Computed values

[r2SCAN + SOC] layered LiFeO2: magnetic anisotropy constant = -1.57 MJ/m³, magnetic anisotropy energy = -0.36 meV per magnetic atom
[r2SCAN + SOC] Mn4TiS8 (R-3m): magnetic anisotropy constant = 0.13 MJ/m³, magnetic anisotropy energy = 0.039 meV per magnetic atom, magnetic anisotropy field = 1.1 T, magnetic hardness parameter = 1.39, bound on the energy product = 17 kJ/m³, spin magnetisation = 0.29 T
[r2SCAN + SOC] TiFeIn5 (P4/mmm): magnetic anisotropy constant = -1.11 MJ/m³, magnetic anisotropy energy = -1.0 meV per magnetic atom
[r2SCAN + SOC] CoPt (Cm): magnetic anisotropy constant = 6.12 MJ/m³, magnetic anisotropy energy = 1.0 meV per magnetic atom, magnetic anisotropy field = 15 T, magnetic hardness parameter = 2.63, bound on the energy product = 222 kJ/m³, spin magnetisation = 1.06 T; vs experimental value: CoPt (L1_0, P4/mmm): magnetic anisotropy constant = 4.9 MJ/m³ (298 K), saturation magnetisation = 1.01 T
[r2SCAN + SOC] Sc2VTe4 (Cm): magnetic anisotropy constant = 0.11 MJ/m³, magnetic anisotropy energy = 0.13 meV per magnetic atom
[r2SCAN + SOC] Zn2MnSiO4(OH)2 (P21/c): magnetic anisotropy constant = 0.033 MJ/m³, magnetic anisotropy energy = 0.026 meV per magnetic atom
[r2SCAN + SOC] Mn4GaAlC2 (P-6m2): magnetic anisotropy constant = -0.59 MJ/m³, magnetic anisotropy energy = -0.083 meV per magnetic atom
[r2SCAN + SOC] Fe2O(PO4) (C2/c): magnetic anisotropy constant = 0.52 MJ/m³, magnetic anisotropy energy = 0.15 meV per magnetic atom
[r2SCAN + SOC] LaCoN (P4_2/mmc): magnetic anisotropy constant = -0.45 MJ/m³
[r2SCAN + SOC] Fe2AlGe (P4/mmm): magnetic anisotropy constant = 2.46 MJ/m³, magnetic anisotropy energy = 0.38 meV per magnetic atom
[r2SCAN + SOC] AgCrSe2 (R3m): magnetic anisotropy constant = -0.27 MJ/m³, magnetic anisotropy energy = -0.14 meV per magnetic atom
[r2SCAN + SOC] Ni3Pt4Ga2 (C2/m): magnetic anisotropy constant = 1.47 MJ/m³, magnetic anisotropy energy = 0.37 meV per magnetic atom, magnetic anisotropy field = 18 T, magnetic hardness parameter = 6.75, spin magnetisation = 0.20 T
[r2SCAN + SOC] Ni3Pt (Pmm2): magnetic anisotropy constant = 1.91 MJ/m³, magnetic anisotropy energy = 0.19 meV per magnetic atom, magnetic anisotropy field = 7.3 T, magnetic hardness parameter = 2.37, bound on the energy product = 85 kJ/m³, spin magnetisation = 0.65 T; vs experimental value: Ni0.75Pt0.25 (alloy): saturation moment per atom = 0.44 μB
[r2SCAN + SOC] Ti2FePdBi2 (I-42d): magnetic anisotropy constant = -0.25 MJ/m³, magnetic anisotropy energy = -0.18 meV per magnetic atom
[r2SCAN + SOC] SrMnF4 (Cmcm): magnetic anisotropy constant = 0.023 MJ/m³
[r2SCAN + SOC] inverse weberite ZnFeF5·2H2O: magnetic anisotropy constant = 0.0036 MJ/m³, magnetic anisotropy energy = 0.0029 meV per magnetic atom
[r2SCAN + SOC] Nb2Co3Ga (P6_3/mmc): magnetic anisotropy constant = -1.97 MJ/m³, magnetic anisotropy energy = -0.34 meV per magnetic atom, spin magnetisation = 0.91 T
[r2SCAN + SOC] ScVMn4 (R3m): magnetic anisotropy constant = -1.67 MJ/m³, magnetic anisotropy energy = -0.19 meV per magnetic atom, spin magnetisation = 0.49 T
[r2SCAN + SOC] HfVAl (Imma): magnetic anisotropy constant = 1.83 MJ/m³, magnetic anisotropy energy = 0.60 meV per magnetic atom
[r2SCAN + SOC] Cr2MnGa (Imm2): magnetic anisotropy constant = 0.10 MJ/m³, magnetic anisotropy energy = 0.012 meV per magnetic atom
[r2SCAN + SOC] Ba2CoIr (R3m): magnetic anisotropy constant = 2.03 MJ/m³, magnetic anisotropy energy = 1.7 meV per magnetic atom, magnetic anisotropy field = 25 T, magnetic hardness parameter = 7.71, spin magnetisation = 0.21 T
[r2SCAN + SOC] FePt5Sb (P4/mmm): magnetic anisotropy constant = -2.05 MJ/m³, magnetic anisotropy energy = -1.5 meV per magnetic atom
[r2SCAN + SOC] Ba2ScF8 (C2/m): magnetic anisotropy constant = 0.023 MJ/m³, magnetic anisotropy energy = 0.012 meV per magnetic atom, spin magnetisation = 0.07 T
[r2SCAN + SOC] MnScInS3 (Cmcm): magnetic anisotropy constant = 0.072 MJ/m³, magnetic anisotropy energy = 0.059 meV per magnetic atom